First-principles data

formula; space group; system; functional; remark; result; lab value
orthorhombic CuYBaS3; Cmcm; -; derived from AMSET without the carriers' screening of phonons (r²SCAN's bands fitted to HSE06's, with spin-orbit coupling), and from the phonons' Boltzmann equation (r²SCAN); -; peak figure of merit with electrons at 600 K for the lattice scaled from 300 K 0.153; -
monoclinic MgLiKO2; C2/m; -; r2SCAN; -; "mean Bader basin volume (K) 18.5 Å³; mean Bader basin volume (Li) 2.9 Å³; mean Bader basin volume (Mg) 5.2 Å³; mean Bader basin volume (O) 19.0 Å³"; -
cotunnite-type ZrO2; -; -; r2SCAN; -; energy of formation -3.65 eV/atom; ZrO2 (phase not stated): formation enthalpy -258.2 kcal/mol (298 K)
CaLaGa3S7; P21; -; r2SCAN; -; "switching barrier upper bound 115 meV/atom; polar well depth upper bound 37.4 meV/atom; ideal switching field upper bound 435 MV/cm; non-polar reference's energy above the crystal 37.4 meV/atom"; -
OsGe2; C2/m; -; HSE06 with spin–orbit coupling; -; "undoped conductivity over relaxation time (best conducting, 300 K) 0.12 ×10¹⁸ per Ω m s; undoped conductivity over relaxation time (best conducting, 600 K) 2.3 ×10¹⁸ per Ω m s; undoped conductivity over relaxation time (best conducting, 900 K) 7.8 ×10¹⁸ per Ω m s; undoped conductivity over relaxation time (second, 300 K) 0.044 ×10¹⁸ per Ω m s; undoped conductivity over relaxation time (second, 600 K) 0.95 ×10¹⁸ per Ω m s; undoped conductivity over relaxation time (second, 900 K) 3.4 ×10¹⁸ per Ω m s"; -
cubic BAs(100)/orthorhombic PbBr2(100); -; -; r²SCAN+rVV10 with HSE06 band edges; -; "valence offset (film less substrate) 2.07 eV; conduction offset (film less substrate) 0.311 eV"; -
Zn2VN3; Cmc21; -; r2SCAN; -; lattice thermal conductivity in its best direction at 300 K by the Boltzmann equation in r2SCAN 28.62 W/(m K); -
orthorhombic ZrSc2; Cmcm; -; r2SCAN; -; "absorption of a small sphere in water (400 to 700 nm) 15 μm²/μm³; absorption of a small sphere in water (700 to 1350 nm) 4.9 μm²/μm³"; -
cubic Ni3NbSe4; P-43m; Pt substituting for Ni, 1/12 substitution; vdW-DF2; doubtful: it includes the strain energy of another functional's geometry; substitution energy 0.44 eV; -
ZnCrO4; Cmcm; -; r2SCAN; -; "quadrupole coupling size (Cr) 4.23 MHz; highest NQR line (Cr) 2.44 MHz"; -
CsNaAg2Se2; P-3m1; -; r²SCAN+rVV10; -; "nearest neighbours (Ag–Se) 2.65 Å; nearest neighbours (Na–Ag) 3.04 Å; nearest neighbours (Cs–Se) 3.68 Å"; -
La2RuIr3Si4; P-4m2; -; r2SCAN; -; "nearest neighbours (Ir–Si) 2.39 Å; nearest neighbours (Ru–Si) 2.39 Å; nearest neighbours (La–Si) 3.23 Å"; -